{"compound": "CrAlB", "space_group": "Cmcm", "method": "r2SCAN meta-GGA", "shear modulus [GPa]": 160, "Young's modulus [GPa]": 380, "Poisson ratio": 0.19, "density [g/cm³]": 4.91, "hydrostatic bulk modulus [GPa]": 204, "universal anisotropy index": 0.44}
{"compound": "LaGe3", "space_group": "R-3m", "method": "r2SCAN meta-GGA", "colour CIELAB (L*)": 83, "colour CIELAB (a*)": 0.00, "colour CIELAB (b*)": 1, "colour CIELAB (C*)": 1}
{"compound": "Y2O2Se", "space_group": "P-3m1", "method": "r2SCAN meta-GGA", "lattice thermal conductivity in its best direction at 300 K by the Boltzmann equation in r2SCAN [W/(m K)]": 15.76}
{"compound": "PbCu4Pt8", "space_group": "I4/mmm", "system": "(0 0 1) face", "method": "r2SCAN meta-GGA", "work function [eV]": 4.96}
{"compound": "hexagonal zinc oxide (0001)B covered by orthorhombic calcium orthostannate (010), coincidence cell 2", "method": "r2SCAN+rVV10 with HSE06 band edges", "valence offset (film less substrate) [eV]": -0.248, "conduction offset (film less substrate) [eV]": 1.70}
{"compound": "kappa-aluminum(III) oxide", "system": "substitutional carbon on the oxygen site, on the 4a site, fractional coordinates 0.02, 0.82, 0.13", "method": "r2SCAN with HSE06 band edges", "transition level above valence band (-1/-2) [eV]": 4.42, "transition level below conduction band (-1/-2) [eV]": 2.58}
{"compound": "Rh5Sc2SiB2", "space_group": "P4/mbm", "method": "HSE06 + spin-orbit coupling", "undoped Seebeck coefficient with scattering by density of states (300 K) [μV/K]": -11, "undoped Seebeck coefficient with scattering by density of states (600 K) [μV/K]": -18, "undoped Seebeck coefficient with scattering by density of states (900 K) [μV/K]": -23}
{"compound": "LiCu4As2", "space_group": "R-3m", "method": "r2SCAN meta-GGA", "shear modulus [GPa]": 20, "Young's modulus [GPa]": 55}
{"compound": "Na2KPOS3", "space_group": "Cm", "system": "P = 0.5 GPa", "method": "SevenNet-l3i5 (machine-learned potential)", "volume [Å³ per atom]": 22.3}
{"compound": "Co4ZnMgS8", "space_group": "F-43m", "method": "r2SCAN meta-GGA", "remark": "signs depend on the cell's orientation", "electrons' part of the Pockels coefficient (r41) [pm/V]": -0.51}
{"compound": "cubic hafnium carbide (100)/tetragonal neodymium oxybromide (001) contact", "method": "r2SCAN+rVV10 with HSE06 band edges", "remark": "this method failed a lab check: a barrier's change between two metals on one substrate; 4f levels left out", "electron barrier [eV]": 1.59, "hole barrier [eV]": 3.90}
{"compound": "Sn3InIr2Sr2", "space_group": "Cm", "method": "r2SCAN meta-GGA", "field gradient Vzz (In) [×10²¹ V/m²]": 12.6, "field gradient's asymmetry (In)": 0.14, "quadrupole coupling size (In) [MHz]": 235, "highest NQR line (In) [MHz]": 39.2}
{"compound": "InLuCs2I6", "space_group": "P4/mmm", "method": "MACE-MPA-0 (machine-learned potential)", "volume [Å³ per atom]": 49.5}
{"compound": "InSrRbCl6", "space_group": "P-31c", "method": "HSE06 hybrid DFT", "theoretical least direct gap [eV]": 5.37, "theoretical band gap with spin-orbit coupling [eV]": 5.34}
{"compound": "CdSbP", "space_group": "R3m", "method": "HSE06 hybrid DFT", "volume [Å³ per atom]": 23.6}
{"compound": "Sc3CoSi3", "space_group": "C2/m", "method": "r2SCAN meta-GGA", "shear modulus [GPa]": 82.7, "Young's modulus [GPa]": 201, "Poisson ratio": 0.21, "density [g/cm³]": 3.97, "hydrostatic bulk modulus [GPa]": 117, "universal anisotropy index": 0.08}